Computed values

NaCuF5 [C2/c]; DFT-HSE06; highest Cu on-site moment magnitude within atom-centered spheres: 0.59 Bohr magnetons
RuPtGaGe [F-43m, cubic]; DFT-r2SCAN; ρ_calc: 12.68 g cm⁻³; mean nearest-neighbour distance: 2.652 Å; unit cell dimension a: 6.124 Å; mean Pt-site bond distance (CN = 8): 2.652 Å
vertical PtSeS/GaSe heterostructure of monolayers; HSE06 with r2SCAN's spin-orbit shift; theoretical bandgap of GaSe: 2.98 eV; theoretical bandgap of PtSeS: 2.11 eV
BaYPt [P4/nmm, tetragonal]; DFT-r2SCAN; T_vis of a 10 nm film: 46 %; width of the hyperbolic region: 0.00 eV; average interband ε₂ between 800 and 2500 nm: 21
Mg5Pd4Pt [P4/mmm]; DFT-r2SCAN; ⟨V_Bader⟩(Mg): 5.4 Å³; ⟨V_Bader⟩(Pd): 25.6 Å³; ⟨V_Bader⟩(Pt): 27.0 Å³
Rh5Ag [P4/mmm], at 4 GPa; WC; average DOS within approximately ±0.2 eV of the Fermi level: 1.301 states/eV per atom
PbMn2SnO6 [R3]; r2SCAN+U; T_Curie: 214 K; mean-field transition temperature TMF: 324 K; θCW: 290 K; bandwidth of the spin-wave dispersion: 92 meV; magnon stiffness constant D: 92 meV Å²; Aex: 2.4 pJ/m
film of monoclinic TaSb2 (001) on orthorhombic Bi2SiO5 (100); r2SCAN+rVV10; shortest nearest-neighbour distance across the interface: 1.79 Å; interface dipole potential: -0.226 eV
a-Al0.54Sc0.28La0.18O1.5; r2SCAN with HSE06's shift (remark: a learned potential made the glass); theoretical optical gap E_opt from Tauc extrapolation: 5.731 eV; RI at 633 nm: 1.868
C6H9N3S3 [P63/m, hexagonal]; r2SCAN+rVV10; average C Bader charge: 0.43 e; average H Bader charge: 0.08 e; average N Bader charge: -1.26 e; average S Bader charge: 0.15 e
La6CSe5 [C2/m, monoclinic]; r2SCAN+rVV10; 5d-projected electron count per La site in the occupied bands: 2.0; 4f-projected electron count per La site in the occupied bands: 0.2; centre of gravity of the occupied La 4f states with respect to the Fermi energy: -2.41 eV; 2p-projected electron count per C site in the occupied bands: 3.2; centre of gravity of the occupied C 2p states with respect to the Fermi energy: -1.78 eV; 4p-projected electron count per Se site in the occupied bands: 4.5
RhSb3S8 [R-3m, rhombohedral]; r2SCAN+rVV10; NN Rh–S separation: 2.40 Å; NN Sb–S separation: 2.59 Å